Calculated properties

DFT (PBEsol) run on Mg4Bi [P-3m1, No. 164] finished: lowest optical-branch frequency at the BZ center (negative for an imaginary mode) = 36.54 cm⁻¹
HSE06 hybrid DFT run on Cs2ZnGeTe4 [I-42m, No. 121] finished: lowest optical-branch frequency at the BZ center (negative for an imaginary mode) = 33.64 cm⁻¹
r2SCAN meta-GGA run on V2Ni2PtPd [Pmm2, No. 25], -1% biaxial strain in the (100) plane finished: lowest optical-branch frequency at the BZ center (negative for an imaginary mode) = 78.52 cm⁻¹
EAM (force field) run on FePt2Ni [P4/mmm, No. 123], -2.25% uniaxial strain along [001], other dimensions held finished: lowest optical-branch frequency at the BZ center (negative for an imaginary mode) = 104.5 cm⁻¹
r²SCAN+D3(BJ)-ATM run on CsYS2O8 [P-3m1], on the lattice of CsScS2O8 finished: lowest optical-branch frequency at the BZ center (negative for an imaginary mode) = -120.7 cm⁻¹, ε∞ (isotropic average) = 2.427, polarization-averaged long-wavelength refractive index = 1.558, birefringence (ne − no) = 0.004
r2SCAN meta-GGA run on Al2B4N3P3 [C222, No. 21], -1.5% uniaxial strain along [100] finished: lowest optical-branch frequency at the BZ center (negative for an imaginary mode) = 192.6 cm⁻¹, mean phonon thermal conductivity κph at a temperature of 300 K = 33.49 W m-1 K-1, orientation-averaged phonon thermal conductivity at 300 K for isotopically pure material = 33.82 W m-1 K-1
r2SCAN meta-GGA run on InBF4 [I-42m, No. 121] finished: lowest optical-branch frequency at the BZ center (negative for an imaginary mode) = -34.05 cm⁻¹
HSE06 hybrid DFT run on Zn2GaNO2 [Cmc21, No. 36] finished: lowest optical-branch frequency at the BZ center (negative for an imaginary mode) = 111.0 cm⁻¹
DFT (PBEsol) run on MgSiF6 [R-3, No. 148] finished: lowest optical-branch frequency at the BZ center (negative for an imaginary mode) = 81.74 cm⁻¹, ε∞ (isotropic average) = 1.937, polarization-averaged long-wavelength refractive index = 1.392, birefringence (ne − no) = 0.001
r²SCAN+D3(BJ)-ATM run on K2LiAlH6 [Fm-3m], +1.6% biaxial strain in the (001) plane, other dimensions held finished: lowest optical-branch frequency at the BZ center (negative for an imaginary mode) = 151.1 cm⁻¹, ε∞ (isotropic average) = 3.255, polarization-averaged long-wavelength refractive index = 1.804, birefringence (ne − no) = -0.007
PET-OMat-S (machine-learned potential) run on VRuPd2 [P4/mmm] finished: lowest optical-branch frequency at the BZ center (negative for an imaginary mode) = -63.33 cm⁻¹
PET-MAD-S 1.6 (machine-learned potential) run on SrMg2Au2Al2 [R-3m, No. 166] finished: lowest optical-branch frequency at the BZ center (negative for an imaginary mode) = 50.14 cm⁻¹
MACE-MPA-0 (machine-learned potential) run on Co2AlSi [Fm-3m, No. 225], +1.6% biaxial strain in the (110) plane, other dimensions held finished: lowest optical-branch frequency at the BZ center (negative for an imaginary mode) = 202.8 cm⁻¹
HSE06 hybrid DFT run on TiAgF6 [P-1, No. 2] finished: lowest optical-branch frequency at the BZ center (negative for an imaginary mode) = 53.76 cm⁻¹
PET-OMat-S (machine-learned potential) run on IrNi6AgAl8 [Cmmm] finished: lowest optical-branch frequency at the BZ center (negative for an imaginary mode) = 56.38 cm⁻¹
PET-MAD-S 1.6 (machine-learned potential) run on Ag2CuSbS4 [I-42m, No. 121] finished: lowest optical-branch frequency at the BZ center (negative for an imaginary mode) = 44.78 cm⁻¹
AM05 run on SnO2 [C2/m, No. 12] finished: lowest optical-branch frequency at the BZ center (negative for an imaginary mode) = 84.83 cm⁻¹
PET-MAD-S 1.6+D3(BJ) (machine-learned potential) run on SiBr4 [I-42m, No. 121] finished: lowest optical-branch frequency at the BZ center (negative for an imaginary mode) = 41.48 cm⁻¹
HSE06 hybrid DFT run on Ca2AuPd [P4/mmm, No. 123] finished: lowest optical-branch frequency at the BZ center (negative for an imaginary mode) = 30.60 cm⁻¹
DFT-LDA run on BeCo2Si [P4/mmm, No. 123] finished: lowest optical-branch frequency at the BZ center (negative for an imaginary mode) = 201.2 cm⁻¹
MACE-MPA-0 (machine-learned potential) run on OsNi6Cu [P4/mmm, No. 123] finished: lowest optical-branch frequency at the BZ center (negative for an imaginary mode) = 117.5 cm⁻¹
DFT (PBEsol) run on MgAu2ZnAl [P3m1, No. 156] finished: lowest optical-branch frequency at the BZ center (negative for an imaginary mode) = 72.94 cm⁻¹, phonon-induced electrical resistivity parallel to the basal plane at 300 K = 7.773 micro-ohm cm, c-axis electron-phonon resistivity at 300 K = 8.502 micro-ohm cm, electron-phonon coupling strength λ = 0.274, mean free path of electrons at 300 K = 18.33 nm
CHGNet 0.3.0 (machine-learned potential) run on Y2ZnIn [Fm-3m, No. 225], +1.5% biaxial strain in the (110) plane, other dimensions held finished: lowest optical-branch frequency at the BZ center (negative for an imaginary mode) = 44.80 cm⁻¹
DFT (PBEsol) run on HfVW [P4/nmm, No. 129] finished: lowest optical-branch frequency at the BZ center (negative for an imaginary mode) = 46.28 cm⁻¹, phonon-induced electrical resistivity parallel to the basal plane at 300 K = 32.75 micro-ohm cm, c-axis electron-phonon resistivity at 300 K = 65.50 micro-ohm cm, electron-phonon coupling strength λ = 0.969, mean free path of electrons at 300 K = 2.342 nm
PET-OMAD-S (machine-learned potential) run on InGa3P2As2 [P3m1, No. 156], at 1 GPa finished: lowest optical-branch frequency at the BZ center (negative for an imaginary mode) = 42.37 cm⁻¹
PET-OMat-S (machine-learned potential) run on Na2GeMoN4 [I-4, No. 82] finished: lowest optical-branch frequency at the BZ center (negative for an imaginary mode) = 132.3 cm⁻¹
PET-OMat-S (machine-learned potential) run on WZr3Si3Ge [Pm] finished: lowest optical-branch frequency at the BZ center (negative for an imaginary mode) = 109.8 cm⁻¹
r2SCAN meta-GGA run on InAl2N3 [I-4m2, No. 119], +3% uniaxial strain along [110] finished: lowest optical-branch frequency at the BZ center (negative for an imaginary mode) = 164.8 cm⁻¹, mean phonon thermal conductivity κph at a temperature of 300 K = 90.75 W m-1 K-1, lattice thermal conductivity perpendicular to the c axis at 300 K = 109.8 W m-1 K-1, orientation-averaged phonon thermal conductivity at 300 K for isotopically pure material = 91.31 W m-1 K-1
DFT (PBEsol) run on In4GaPAs4 [R3m, No. 160], +4.5% biaxial strain in the (0001) plane, other dimensions held finished: lowest optical-branch frequency at the BZ center (negative for an imaginary mode) = 33.99 cm⁻¹
HSE06 hybrid DFT run on VAgZn2 [P4/mmm, No. 123] finished: lowest optical-branch frequency at the BZ center (negative for an imaginary mode) = 90.19 cm⁻¹
PBEsol+D3(BJ) run on GeF4 [I-43m], at 6 GPa finished: lowest optical-branch frequency at the BZ center (negative for an imaginary mode) = 138.4 cm⁻¹
r2SCAN meta-GGA run on Al5P3BiSb [R3m], +5.4% shear strain between [1-100] and [0001] finished: lowest optical-branch frequency at the BZ center (negative for an imaginary mode) = 34.58 cm⁻¹